DFT results

## C2H12Fe2N2O10P2 in P2_1/c
r²SCAN+U+rVV10 results
Pugh's ratio B/G: 2.23
speed of longitudinal sound waves: 6.02 km/s
transverse sound velocity: 3.19 km/s
average acoustic velocity: 3.57 km/s
ΘD: 523 K
κL,min: 1.7 W/mK

## Br5 In1 Sn2 in I4/mcm
r²SCAN+rVV10 results
Pugh's ratio B/G: 1.76
speed of longitudinal sound waves: 2.52 km/s
transverse sound velocity: 1.43 km/s
average acoustic velocity: 1.59 km/s
ΘD: 152 K
κL,min: 0.31 W/mK

## samarium scandium oxide in Pnma
DFT-r2SCAN results
Pugh's ratio B/G: 1.98
speed of longitudinal sound waves: 6.82 km/s
transverse sound velocity: 3.75 km/s
average acoustic velocity: 4.18 km/s
ΘD: 533 K
κL,min: 1.5 W/mK

## OsAl in Pm-3m
DFT-r2SCAN results
remark: metallic, and in good metals electrons carry most of the heat
Pugh's ratio B/G: 1.93
speed of longitudinal sound waves: 5.69 km/s
transverse sound velocity: 3.15 km/s
average acoustic velocity: 3.51 km/s
ΘD: 439 K
κL,min: 1.2 W/mK

## Ba2 Rh2 Si1 Sn1 in P4mm
r²SCAN+rVV10 results
remark: metallic, and in good metals electrons carry most of the heat
Pugh's ratio B/G: 1.59
speed of longitudinal sound waves: 3.10 km/s
transverse sound velocity: 1.81 km/s
average acoustic velocity: 2.01 km/s
ΘD: 194 K
κL,min: 0.39 W/mK

## Ca1 Hf3 N6 Zr2 in C2/m
DFT-r2SCAN results
remark: metallic, and in good metals electrons carry most of the heat
Pugh's ratio B/G: 1.39
speed of longitudinal sound waves: 6.90 km/s
transverse sound velocity: 4.18 km/s
average acoustic velocity: 4.62 km/s
ΘD: 599 K
κL,min: 1.6 W/mK

## Sr2PtAg in P21/m
DFT-r2SCAN results
remark: metallic, and in good metals electrons carry most of the heat
Pugh's ratio B/G: 2.04
speed of longitudinal sound waves: 3.19 km/s
transverse sound velocity: 1.74 km/s
average acoustic velocity: 1.94 km/s
ΘD: 189 K
κL,min: 0.40 W/mK

## HfCuSi in Pnma
DFT-r2SCAN results
remark: metallic, and in good metals electrons carry most of the heat
Pugh's ratio B/G: 1.75
speed of longitudinal sound waves: 5.40 km/s
transverse sound velocity: 3.08 km/s
average acoustic velocity: 3.42 km/s
ΘD: 413 K
κL,min: 1.1 W/mK